Simulation summary

AuCuAl (F4̄3m); DFT (LDA); electronic DOS in a window of about ±0.2 eV centered on the Fermi energy 0.353 states/eV per atom; ⟨v_F⟩ 11.76 10⁵ m/s; VRH shear modulus G 3.80 GPa; VRH Young's modulus 11.30 GPa; elastic stiffness coefficient c11 142.3 GPa; elastic stiffness coefficient c12 125.7 GPa
AgPt2O5 (C2/c), double counting: following, kelvin: 600; PBEsol+DMFT at 600 K, paramagnetic; DMFT bandgap E_g in the PM phase 0.0 eV; m*/m_band (DMFT) 1.0; Sommerfeld coefficient γ per formula unit from DMFT 9.7 mJ/(mol K²); largest screened local moment along one axis from paramagnetic DMFT 0.0 μB; largest instantaneous local magnetic moment along one axis from DMFT 0.37 μB
defect chalcopyrite ZnAl₂Se₄; DFT-PBEsol; E_form -0.80 eV/atom
Rb2CuAuBr6 (C2/m); DD-r2SCANH with spin-orbit coupling; E_g^dir − E_g (DD-r2SCANH) 0.06 eV
TiTc2Ga (P4/mmm); DFT-r2SCAN (remark: the magnetic order is undecided); largest atom-resolved magnetic moment 0.44 μB; J_s 0.00 T; magnitude of the spin polarization at the Fermi level 0.0 %; energetic preference for ferromagnetism over the lowest-lying alternative ordering -2.9 meV per magnetic atom
cubic perovskite RbPaO₃; DFT-r2SCAN; crystal density 7.19 g/cm³; cohesive energy (E_coh) 6.49 eV/atom
NbIn (Pm3̄m); DFT-PBE; electronic DOS in a window of about ±0.4 eV centered on the Fermi energy 1.128 states/eV per atom; alloy formation energy referenced to the Im3̄m phases of niobium and indium 309.1 meV atom⁻¹
Na₂PdBr₆ (P3̄1m); rev-vdW-DF2; volume per atom 30.1 Å^3/atom
defect chalcopyrite HgIn₂Se₄; DFT-HSE06; magnetic moment 0.00 μB per atom
W2NiBeSi2 (Cmcm); DFT-r2SCAN; volume per atom 11.8 Å^3/atom
half-Heusler TiPtSn (F-43m); DFT-HSE06; computed direct gap E_g,dir 2.287 eV
SiS2 (P3221); DFT (LDA); average electron effective mass 0.50 m₀
MgHgS₂ (P4̄m2); PET-MAD-S 1.6 (machine-learned potential); K_0 57 GPa
Mg₅PdAl₃ (P6̄2m); r2SCAN, from the optical spectrum; Drude plasma frequency 5.98 eV
SrLa₂Zn₃Sn₃ (P6₃/mcm); DFT-r2SCAN; E_form -0.67 eV/atom
LiFeP (P4/nmm), Cu-for-Li substitution (CuLi), 25% Cu doping; rSCAN; electronic DOS in a window of about ±0.4 eV centered on the Fermi energy 0.527 states/eV per atom